AlCu<sub>4</sub>Zn<sub>3</sub> (space group #139) by r2SCAN => Bader partial charge averaged over Cu sites -0.48 e, Bader partial charge averaged over Zn sites 0.15 e, Bader partial charge averaged over Al sites 1.48 e
CoNZr<sub>3</sub> (space group #63) by r2SCAN => Bader partial charge averaged over Zr sites 1.33 e, Bader partial charge averaged over Co sites -2.07 e, Bader partial charge averaged over N sites -1.93 e
GeNa<sub>3</sub>Te<sub>3</sub> (space group #14) by r²SCAN+rVV10 => Bader partial charge averaged over Na sites 0.85 e, Bader partial charge averaged over Ge sites 0.36 e, Bader partial charge averaged over Te sites -0.97 e
AuBa<sub>2</sub>GaN (space group #11) by r²SCAN+rVV10 => Bader partial charge averaged over Ba sites 1.28 e, Bader partial charge averaged over Au sites -1.25 e, Bader partial charge averaged over Ga sites 0.39 e, Bader partial charge averaged over N sites -1.71 e